Computed values

## Hg2 O3 Zn1 in Cmc21, No. 36, hole transport
r2SCAN+SOC results
remark: The undoped crystal's own electrons and holes change the coefficient by 10 μV/K or more up to 10²⁰ per cm³ at 300 K, up to 10²⁰ at 600 K and up to 10²¹ at 900 K, and the second set's often at heavier doping and lower temperature too. Those values, of which some even have their sign reversed, hang on the gap, and on giving electrons and holes the same relaxation time. r2SCAN usually makes a gap too narrow. HSE06 gives these bands a gap of 0.08 eV
maximum power factor divided by relaxation time at 300 K with a Seebeck coefficient magnitude of at least 100 μV/K: 7.0 ×10¹⁰ W/(m K² s)

## As1 Ga3 S3 in Cm, No. 8, hole transport
r2SCAN+SOC results
highest power factor normalised by the relaxation time at 300 K: 12 ×10¹⁰ W/(m K² s)
highest power factor normalised by the relaxation time at 600 K: 24 ×10¹⁰ W/(m K² s)
highest power factor normalised by the relaxation time at 900 K: 32 ×10¹⁰ W/(m K² s)

## Hf1 S2 in P63/mmc, No. 194, electron carriers
HSE06+SOC results
highest power factor normalised by the relaxation time at 300 K: 15 ×10¹⁰ W/(m K² s)
highest power factor normalised by the relaxation time at 600 K: 41 ×10¹⁰ W/(m K² s)
highest power factor normalised by the relaxation time at 900 K: 78 ×10¹⁰ W/(m K² s)

## RbCd(CO3)F in P-6m2, electrons
HSE06+SOC results
highest power factor normalised by the relaxation time at 300 K: 2.8 ×10¹⁰ W/(m K² s)
highest power factor normalised by the relaxation time at 600 K: 7.7 ×10¹⁰ W/(m K² s)
highest power factor normalised by the relaxation time at 900 K: 14 ×10¹⁰ W/(m K² s)

## LaAgSnTe3 in P21/m, electrons
r2SCAN+SOC results
remark: The undoped crystal's own electrons and holes change the coefficient by 10 μV/K or more up to 10¹⁸ per cm³ at 900 K, and the second set's often at heavier doping and lower temperature too. Those values hang on the gap, and on giving electrons and holes the same relaxation time. r2SCAN usually makes a gap too narrow. HSE06 gives these bands a gap of 1.11 eV
highest power factor normalised by the relaxation time at 300 K: 8.4 ×10¹⁰ W/(m K² s)
highest power factor normalised by the relaxation time at 600 K: 17 ×10¹⁰ W/(m K² s)
highest power factor normalised by the relaxation time at 900 K: 22 ×10¹⁰ W/(m K² s)

## Al2 O6 W1 in P-31m, No. 162, hole transport
HSE06+SOC results
maximum power factor divided by relaxation time at 300 K with a Seebeck coefficient magnitude of at least 100 μV/K: 7.1 ×10¹⁰ W/(m K² s)

## ordered Ba0.25Sr0.75O in Cmmm, No. 65, hole transport
HSE06+SOC results
highest power factor normalised by the relaxation time at 300 K: 27 ×10¹⁰ W/(m K² s)
highest power factor normalised by the relaxation time at 600 K: 66 ×10¹⁰ W/(m K² s)
highest power factor normalised by the relaxation time at 900 K: 87 ×10¹⁰ W/(m K² s)

## Ba2 Bi1 Mg1 Sb1 in Cmc21, No. 36, hole transport
r2SCAN+SOC results
remark: The undoped crystal's own electrons and holes change the coefficient by 10 μV/K or more up to 10¹⁸ per cm³ at 900 K, and the second set's often at heavier doping and lower temperature too. Those values hang on the gap, and on giving electrons and holes the same relaxation time. r2SCAN usually makes a gap too narrow. HSE06 gives these bands a gap of 0.82 eV
highest power factor normalised by the relaxation time at 300 K: 4.6 ×10¹⁰ W/(m K² s)
highest power factor normalised by the relaxation time at 600 K: 12 ×10¹⁰ W/(m K² s)
highest power factor normalised by the relaxation time at 900 K: 18 ×10¹⁰ W/(m K² s)

## Mo1 O3 in Pc, No. 7, hole transport
r2SCAN+SOC results
highest power factor normalised by the relaxation time at 300 K: 16 ×10¹⁰ W/(m K² s)
highest power factor normalised by the relaxation time at 600 K: 41 ×10¹⁰ W/(m K² s)
highest power factor normalised by the relaxation time at 900 K: 51 ×10¹⁰ W/(m K² s)

## Ca6 Se5 Te1 in C2/m, No. 12, hole transport
HSE06+SOC results
highest power factor normalised by the relaxation time at 300 K: 5.5 ×10¹⁰ W/(m K² s)
highest power factor normalised by the relaxation time at 600 K: 14 ×10¹⁰ W/(m K² s)
highest power factor normalised by the relaxation time at 900 K: 24 ×10¹⁰ W/(m K² s)

## Ba1 F8 Y2 in C2/m, No. 12, electron carriers
HSE06+SOC results
maximum power factor divided by relaxation time at 300 K with a Seebeck coefficient magnitude of at least 100 μV/K: 3.9 ×10¹⁰ W/(m K² s)

## ordered In0.25Ga0.75N in Cm, No. 8, hole transport
r2SCAN+SOC results
highest power factor normalised by the relaxation time at 300 K: 11 ×10¹⁰ W/(m K² s)
highest power factor normalised by the relaxation time at 600 K: 34 ×10¹⁰ W/(m K² s)
highest power factor normalised by the relaxation time at 900 K: 57 ×10¹⁰ W/(m K² s)

## Sb2 Zn1 in P21/c, No. 14, hole transport
r2SCAN+SOC results
remark: The undoped crystal's own electrons and holes change the coefficient by 10 μV/K or more up to 10¹⁸ per cm³ at 600 K and up to 10¹⁹ at 900 K, and the second set's often at heavier doping and lower temperature too. Those values hang on the gap, and on giving electrons and holes the same relaxation time. r2SCAN usually makes a gap too narrow. HSE06 gives these bands a gap of 0.80 eV
highest power factor normalised by the relaxation time at 300 K: 8.6 ×10¹⁰ W/(m K² s)
highest power factor normalised by the relaxation time at 600 K: 17 ×10¹⁰ W/(m K² s)
highest power factor normalised by the relaxation time at 900 K: 24 ×10¹⁰ W/(m K² s)

## Ge1 In2 Se1 in I-42d, No. 122, electron carriers
r2SCAN+SOC results
remark: The undoped crystal's own electrons and holes change the coefficient by 10 μV/K or more up to 10¹⁸ per cm³ at 600 K and up to 10¹⁸ at 900 K, and the second set's often at heavier doping and lower temperature too. Those values hang on the gap, and on giving electrons and holes the same relaxation time. r2SCAN usually makes a gap too narrow. HSE06 gives these bands a gap of 0.43 eV
highest power factor normalised by the relaxation time at 300 K: 0.48 ×10¹⁰ W/(m K² s)
highest power factor normalised by the relaxation time at 600 K: 1.6 ×10¹⁰ W/(m K² s)
highest power factor normalised by the relaxation time at 900 K: 3.3 ×10¹⁰ W/(m K² s)

## Ag2 Be1 Ge1 Se4 in I-4, No. 82, electron carriers
HSE06+SOC results
maximum power factor divided by relaxation time at 300 K with a Seebeck coefficient magnitude of at least 100 μV/K: 1.6 ×10¹⁰ W/(m K² s)
maximum power factor divided by relaxation time at 600 K with a Seebeck coefficient magnitude of at least 100 μV/K: 11 ×10¹⁰ W/(m K² s)

## rhombohedral AgTaO3 in R3c, No. 161, electron carriers
r2SCAN+SOC results
highest power factor normalised by the relaxation time at 300 K: 30 ×10¹⁰ W/(m K² s)
highest power factor normalised by the relaxation time at 600 K: 70 ×10¹⁰ W/(m K² s)
highest power factor normalised by the relaxation time at 900 K: 100 ×10¹⁰ W/(m K² s)

## chalcopyrite BeSiN2, electron carriers
HSE06+SOC results
highest power factor normalised by the relaxation time at 300 K: 6.8 ×10¹⁰ W/(m K² s)
highest power factor normalised by the relaxation time at 600 K: 21 ×10¹⁰ W/(m K² s)
highest power factor normalised by the relaxation time at 900 K: 40 ×10¹⁰ W/(m K² s)

## Ca1 Nb2 O6 in Pbam, No. 55, hole transport
HSE06+SOC results
highest power factor normalised by the relaxation time at 300 K: 11 ×10¹⁰ W/(m K² s)
highest power factor normalised by the relaxation time at 600 K: 24 ×10¹⁰ W/(m K² s)
highest power factor normalised by the relaxation time at 900 K: 36 ×10¹⁰ W/(m K² s)

## Be1 F3 H4 N1 in P21/c, No. 14, hole transport
HSE06+SOC results
remark: The holes are so heavy that they may hop rather than move in bands, which the calculation assumes
highest power factor normalised by the relaxation time at 300 K: 7.9 ×10¹⁰ W/(m K² s)
highest power factor normalised by the relaxation time at 600 K: 7.5 ×10¹⁰ W/(m K² s)
highest power factor normalised by the relaxation time at 900 K: 6.9 ×10¹⁰ W/(m K² s)

## Ba3 Ge6 N4 O9 in P3, No. 143, electron carriers
HSE06+SOC results
highest power factor normalised by the relaxation time at 300 K: 2.6 ×10¹⁰ W/(m K² s)
highest power factor normalised by the relaxation time at 600 K: 7.1 ×10¹⁰ W/(m K² s)
highest power factor normalised by the relaxation time at 900 K: 13 ×10¹⁰ W/(m K² s)

## monoclinic SiAs in C2/m, No. 12, hole transport
HSE06+SOC results
highest power factor normalised by the relaxation time at 300 K: 9.8 ×10¹⁰ W/(m K² s)
highest power factor normalised by the relaxation time at 600 K: 17 ×10¹⁰ W/(m K² s)
highest power factor normalised by the relaxation time at 900 K: 23 ×10¹⁰ W/(m K² s)

## pyrochlore Tb2Ti2O7, electron carriers
HSE06 results
maximum power factor divided by relaxation time at 300 K with a Seebeck coefficient magnitude of at least 100 μV/K: 7.4 ×10¹⁰ W/(m K² s)

## Hf3 N2 O3 in Cmc21, No. 36, electron carriers
HSE06+SOC results
highest power factor normalised by the relaxation time at 300 K: 18 ×10¹⁰ W/(m K² s)
highest power factor normalised by the relaxation time at 600 K: 41 ×10¹⁰ W/(m K² s)
highest power factor normalised by the relaxation time at 900 K: 58 ×10¹⁰ W/(m K² s)

## PbGe(PO4)2 in C2/c, holes
HSE06+SOC results
highest power factor normalised by the relaxation time at 300 K: 9.7 ×10¹⁰ W/(m K² s)
highest power factor normalised by the relaxation time at 600 K: 15 ×10¹⁰ W/(m K² s)
highest power factor normalised by the relaxation time at 900 K: 18 ×10¹⁰ W/(m K² s)

## F1 In1 O3 Te1 in P21/c, No. 14, hole transport
r2SCAN+SOC results
highest power factor normalised by the relaxation time at 300 K: 6.7 ×10¹⁰ W/(m K² s)
highest power factor normalised by the relaxation time at 600 K: 12 ×10¹⁰ W/(m K² s)
highest power factor normalised by the relaxation time at 900 K: 15 ×10¹⁰ W/(m K² s)

## Cs1 Na1 S1 in P4/nmm, No. 129, hole transport
r2SCAN+SOC results
highest power factor normalised by the relaxation time at 300 K: 10 ×10¹⁰ W/(m K² s)
highest power factor normalised by the relaxation time at 600 K: 27 ×10¹⁰ W/(m K² s)
highest power factor normalised by the relaxation time at 900 K: 33 ×10¹⁰ W/(m K² s)

## ThSe2 in Pnma, holes
HSE06+SOC results
maximum power factor divided by relaxation time at 300 K with a Seebeck coefficient magnitude of at least 100 μV/K: 6.5 ×10¹⁰ W/(m K² s)

## O8 Sn1 Ti3 in P2, No. 3, electron carriers
r2SCAN+SOC results
highest power factor normalised by the relaxation time at 300 K: 6.2 ×10¹⁰ W/(m K² s)
highest power factor normalised by the relaxation time at 600 K: 16 ×10¹⁰ W/(m K² s)
highest power factor normalised by the relaxation time at 900 K: 25 ×10¹⁰ W/(m K² s)

## AgNO3 phase II, hole transport
HSE06+SOC results
highest power factor normalised by the relaxation time at 300 K: 5.3 ×10¹⁰ W/(m K² s)
highest power factor normalised by the relaxation time at 600 K: 7.7 ×10¹⁰ W/(m K² s)

## Ge1 Li1 Tb1 in P-62m, No. 189, electron carriers
r2SCAN+SOC results
remark: The undoped crystal's own electrons and holes change the coefficient by 10 μV/K or more up to 10¹⁹ per cm³ at 300 K, up to 10²⁰ at 600 K and up to 10²⁰ at 900 K, and the second set's often at heavier doping and lower temperature too. Those values hang on the overlap, and on giving electrons and holes the same relaxation time. r2SCAN can close a real gap. In the DFT code and without spin-orbit coupling, HSE06 gives these bands no gap
highest power factor normalised by the relaxation time at 300 K: 5.0 ×10¹⁰ W/(m K² s)
highest power factor normalised by the relaxation time at 600 K: 11 ×10¹⁰ W/(m K² s)
highest power factor normalised by the relaxation time at 900 K: 13 ×10¹⁰ W/(m K² s)

## Ge1 O4 Ti1 in I-4m2, No. 119, hole transport
HSE06+SOC results
highest power factor normalised by the relaxation time at 300 K: 8.3 ×10¹⁰ W/(m K² s)
highest power factor normalised by the relaxation time at 600 K: 27 ×10¹⁰ W/(m K² s)
highest power factor normalised by the relaxation time at 900 K: 45 ×10¹⁰ W/(m K² s)

## C18H24CdN10O6 in P-1, No. 2, electron carriers
HSE06+SOC results
remark: The electrons are so heavy that they may hop rather than move in bands, which the calculation assumes
highest power factor normalised by the relaxation time at 300 K: 1.3 ×10¹⁰ W/(m K² s)
highest power factor normalised by the relaxation time at 600 K: 0.95 ×10¹⁰ W/(m K² s)
highest power factor normalised by the relaxation time at 900 K: 0.69 ×10¹⁰ W/(m K² s)